Calculated properties

With r2SCAN+rVV10, we obtain for Y6Ge2PTe3 in No. 12 a luminous transmittance of a 10 nm thick film of 43 %, a bandwidth of hyperbolic dispersion of 0.00 eV and a ⟨ε2^inter⟩ (800–2500 nm) of 4.0.

Calculations on CB electrons in Sr2Al2SiO7 in No. 4 with HSE06 + spin-orbit coupling yield a thermopower at 300 K for a doping level of 1e+18 cm⁻³ of -386 uV/K, a thermopower at 300 K for a doping level of 1e+19 cm⁻³ of -197 uV/K and a thermopower at 300 K for a doping level of 1e+20 cm⁻³ of -60 uV/K.

With HISS, we obtain for CaInSnH in No. 156 a calculated lowest direct bandgap of 1.772 eV, a harmonic average of the effective mass of holes over crystal directions of 0.119 m_e, a Hill-averaged shear modulus GH of 24.35 GPa, a modulus of elasticity (Hill average) of 61.02 GPa, an elastic stiffness coefficient c11 of 98.32 GPa and an elastic stiffness coefficient c12 of 41.79 GPa.

With r2SCAN, we obtain for Bi3Ga5O12 in Ia-3d (at 300 K) a 50% quantile of the κL-weighted phonon frequency distribution for a 100 nm grain size of 60 1/cm and a 90% quantile of the κL-weighted phonon frequency distribution for a 100 nm grain size of 265 1/cm.

With r2SCAN+rVV10, we obtain for KInBr4 in No. 52 an energy separation between the two highest valence bands of 0.00 eV.

With r2SCAN shifted to the HSE06 gap, we obtain for Ca2Cd2As3 in No. 12 a calculated offset of the absorption onset above the band gap of 0.18 eV, a photon energy at which the direct absorption coefficient reaches 10 μm⁻¹ of 1.92 eV, an absorption coefficient at 589 nm from direct transitions of 16 per μm and a η_max of an ideal 0.5 μm thick solar cell (direct transitions only) of 23.9 %.

Calculations on AuSi2P3 in No. 9 with HSE06 yield a calculated direct band gap of 0.73 eV.

With r2SCAN+U, we obtain for FeIrO5 in No. 2 a bulk modulus B0 of 94 GPa.

With r2SCAN, we obtain for K2LiZnF6 in No. 225 a perceptual lightness L* of 24, a redness (a*) of -19, a CIELAB yellow-blue coordinate b* of -16 and a C* (CIELAB color) of 25.

With r2SCAN+rVV10, we obtain for C15H16AlN3O in No. 2 a ⟨q_Bader⟩(N) of -0.62 e, a ⟨q_Bader⟩(H) of 0.03 e, a ⟨q_Bader⟩(Al) of 2.46 e, a ⟨q_Bader⟩(C) of 0.03 e and a ⟨q_Bader⟩(O) of -1.44 e.

With r2SCAN+rVV10, we obtain for C8H5N5 in No. 2 a B/G of 2.14, a P-wave velocity VP of 3.86 km/s, a transverse wave speed cT of 2.07 km/s, an average elastic wave velocity vm of 2.31 km/s, a Debye temperature of 309 K and an amorphous limit of the lattice thermal conductivity of 0.90 W/m·K.

Calculations on LaY2Mg3 in No. 123 with r2SCAN yield a volume magnetization μ0M of 0.004 T and a Fermi-level spin polarization of 2 %.

With r2SCAN+rVV10, we obtain for C17H12BrClN2O in No. 2 an electron effective mass for density of states calculations of 9.2 m_e, an effective conduction band density of states (300 K) of 7e+20 per cm³, an energy difference between the first and second conduction bands of 0.16 eV, a hole effective mass of 3.5 m_e, a m*_DOS,h of 5.2 m_e and an effective density of states for holes at T = 300 K of 2.9e+20 per cm³.

Calculations on Ag2CuSnSe3S in No. 8 with r2SCAN+rVV10 yield a ΔEf of -0.2 eV/atom.

With r2SCAN, we obtain for Mg2RhZn6 in No. 164 an interband ε2 at 3 eV of 14 and an interband ε2 at 5 eV of 4.0.

With r2SCAN, we obtain for CaCo2SiB in No. 107 a ⟨ε2^inter⟩ (800–2500 nm) of 20.

With r2SCAN+U shifted to the HSE06 gap, we obtain for NiCr2GeO6 in No. 146 a refractive index at 589 nm (E ⊥ c) of 2.16 and an index of refraction for c-polarized light (589 nm) of 2.18.

Calculations on Zr4Zn2O in C2/m with phonons alone in PBEsol, at 300 K yield an electron MFP at 300 K of 1.8 nm.

Calculations on Zr3Pd2Zn in No. 99 with r2SCAN yield a real relative permittivity (n² − k²) at 633 nm of -0.84 and an optical dielectric constant (imaginary part, 633 nm) of 22.

Calculations on mohite (Cu2SnS3) (at 9 GPa) with HISS yield a calculated lowest direct bandgap of 1.585 eV.

With r2SCAN+rVV10, we obtain for NaPbBr2Cl in Cmcm an electron effective mass of 0.60 m_e.

Calculations on K2NpPuBr8 in P-1 with r2SCAN+U yield a ΔE_hull of 61 meV/atom and a density ρ of 4.22 g/cm3.

Calculations on La2Pd3AgP4 in P-4m2 with r2SCAN yield an atomic volume of 18 Å³ per atom.

With r2SCAN, we obtain for Y2ScGe2 in No. 127 a first-neighbor distance r(Ge–Ge) of 2.65 Å, a nearest-neighbour bond length d(Sc–Ge) of 2.89 Å and a nearest-neighbour bond length d(Y–Ge) of 2.96 Å.

With r2SCAN+rVV10, we obtain for amorphous Nb62Ti20Al11Si7 oxide (remark: a learned potential made the glass) a constant-volume specific heat (harmonic approximation, 100 K) of 0.209 J/g·K, a constant-volume specific heat (harmonic approximation, 150 K) of 0.324 J/g·K, a constant-volume specific heat (harmonic approximation, 200 K) of 0.416 J/g·K, a constant-volume specific heat (harmonic approximation, 250 K) of 0.486 J/g·K, a constant-volume specific heat (harmonic approximation, 300 K) of 0.539 J/g·K and a constant-volume specific heat (harmonic approximation, 400 K) of 0.610 J/g·K.

With r2SCAN+U, we obtain for Y3CoO6 in No. 36 a volume magnetization μ0M of 0.35 T.

Calculations on SiN in No. 61 with HSE06 yield a calculated energy band gap of 3.4 eV.

Calculations on interstitial H (H_i) in Sr5CaAl2O8F2 in No. 42 (in the growth that favours it most) with r2SCAN with HSE06 band edges yield a formation energy at the VBM for charge state +1 of -2.00 eV and a formation energy at the VBM for charge state -1 of 6.17 eV.

Calculations on rock-salt BaO with PBEsol, with the gap widened to HSE06's yield a high-frequency dielectric constant with the band gap corrected to the HSE06 value of 3.7 and a static dielectric constant ε0 with a scissor correction to the HSE06 gap of 297.4.

With r2SCAN, we obtain for LaNiCu4 in No. 187 a perceptual lightness L* of 81, a redness (a*) of 1, a CIELAB yellow-blue coordinate b* of 9 and a C* (CIELAB color) of 9.

With r2SCAN, we obtain for ZrGe2 in No. 63 an average vibrational frequency of the zirconium atoms of 174 1/cm and an average vibrational frequency of the germanium atoms of 166 1/cm.

Calculations on Ta6MnFe in No. 139 with r2SCAN yield an ωp of 4.56 eV, an RMS Fermi velocity of 4.95 ×10⁵ m/s, a product of resistivity and mean free path of 12.7 ×10⁻¹⁶ Ω m², a lowest plasma frequency ωp of 3.13 eV, a maximum plasma frequency of 5.13 eV and a ρλ along the most favorable axis of 10.2 ×10⁻¹⁶ Ω m².